First-principles data

Calculations on TaAu5 in P-62m with BEEF-vdW yield a volume of the conventional unit cell of 108.9 Å³, a number of atoms in the cell of 6 and a volume per atom of 18.15 Å³. With MS2, we obtain for L12 Fe₃Pt in Pm-3m a cell volume V (Z = 1) of 50.12 Å³. Calculations on Mg8MoCd8Sn15As32 in P-4 with r²SCAN+rVV10 yield a unit cell volume of 1759 Å³ and a number of formula units Z of 1. With GGA-PBEsol, we obtain for Ba2Zn4Bi3P in C222 a unit-cell volume of 507.3 Å³ and a number of atoms in the cell of 20. With PET-OMAD-S (machine-learned potential), we obtain for Ge5 Li13 in P-3m1 a cell volume of 263.4 Å³ and a number of formula units Z of 1. Calculations on H8 Pb8 Se1 Te3 in C2/m with PET-OMat-S (machine-learned potential) yield a unit cell volume of 842.0 Å³ and a number of atoms in the cell of 40. Calculations on silver(I) phosphide in Pm-3m with HISS yield a conventional cell volume of 111.0 Å³, a number of atoms in the cell of 4 and a volume per atom of 27.75 Å³. With r²SCAN+U, we obtain for Co2 Mn5 O21 Sr9 in C2/c a unit cell volume of 1911 Å³ and a number of formula units Z of 4.